Compound	Space group	Functional	Remark	Result
orthorhombic TaNiAl	Amm2	r2SCAN	-	bulk modulus 191 GPa
monoclinic Sr2CoMoO6	C2/m	r2SCAN+U	-	energy above hull 0.0 meV/atom; density 5.71 g/cm³
tetragonal Ti3RhIr2	P4/mmm	r2SCAN	-	mean interband ε2 from 800 to 2500 nm 21
rhombohedral SrCa2Pd8Pt	R-3m	r2SCAN	-	bulk modulus 118 GPa
(122)-oriented triclinic Bi4Cu3V2O14 surface	P-1	r2SCAN+U	-	surface energy 0.65 J/m2
Ga7Te10	R32	HSE06	-	calculated band gap 1.59 eV
Zr3Mo	P4/mmm	r2SCAN	-	energy of formation 0.05 eV/atom
rhombohedral YMo6Te8	R-3	r2SCAN+rVV10	-	interband ε2 (0.5 eV) 9.8; interband ε2 (0.75 eV) 6.2; interband ε2 (1 eV) 7.5; interband ε2 (1.25 eV) 8.5; interband ε2 (1.5 eV) 8.6; interband ε2 (2 eV) 12
rhombohedral SrPdBr6	R-3	r2SCAN	doubtful	static permittivity 9.1
GeSe (100)/Li3Sb (110) stack	-	r2SCAN+rVV10	-	work of separation 0.601 J/m²; shortest distance across 2.60 Å; interface dipole 0.0327 eV
Cs2HfGe2O6	R-3m	HSE06	-	calculated least direct gap 4.97 eV; calculated band gap with spin-orbit coupling 4.96 eV
monoclinic MnPdCu4	C2/m	r2SCAN	-	elastic constant (C44) 92.9 GPa; elastic constant (C55) 48.4 GPa; elastic constant (C66) 86.9 GPa; elastic constant (C15) 15.4 GPa; elastic constant (C25) 3.6 GPa; elastic constant (C35) -23.2 GPa